Computed values

Formula & Space group & Method & Remark & Result \\
\hline
Cu$_3$TaSe$_2$S$_2$ & Cmm2 & hybrid DFT (HSE06) & - & calculated band gap E$_g$ 2.60 eV \\
C15H18N2O2 & P1 & hybrid DFT (HSE06) & - & calculated lowest direct bandgap 3.60 eV; calculated E$_{gap}$ with SO coupling 3.60 eV \\
SrAg$_2$GeSe$_4$ & I222 & r2SCAN+rVV10 & - & energy spacing of the two uppermost valence bands 1.77 eV \\
CdInPSe & R3m & r2SCAN+rVV10 and r2SCAN & - & effective LO phonon energy ħω_LO 32 meV \\
ScAuIn5 & P4/mmm & hybrid DFT (HSE06) & - & average volume per atom 23.5 Å3/atom \\
HoCoC$_2$ & Amm2 & DFT (r2SCAN) & - & unscreened plasma energy ħω_pl 2.2 eV; RMS Fermi speed 0.25 ×10⁶ m/s; density of states at the Fermi level for both spins 0.34 per eV per atom; λ$_{ep}$ 0.27; electron-phonon coupling parameter for transport 0.28; phonon energy ħω where cumulative λ$_{tr}$(ω) reaches λ$_{tr}$/2 31 meV \\
ScAgAl & P6$_3$/mmc & DFT (r2SCAN) & - & small-sphere absorption in water over the 400–700 nm range 24 μm²/μm³; small-sphere absorption in water over the 700–1350 nm range 5.5 μm²/μm³ \\
FeCu$_4$Zn$_5$ & P4/mmm & DFT (r2SCAN) & metallic, and in good metals electrons carry most of the heat & bulk modulus divided by modulus of rigidity 2.73; longitudinal sound velocity 4.86 km s⁻¹; v$_t$ 2.41 km s⁻¹; Debye sound velocity v$_D$ 2.71 km s⁻¹; Debye temp. 348 K; theoretical minimum κ$_L$ 1.0 W/(m·K) \\